When CaYMg2 in P4/mmm is calculated with r2SCAN, the wavelength (dip in reflectance) is 440 nm and the reflectance (dip in reflectance) is 45 %.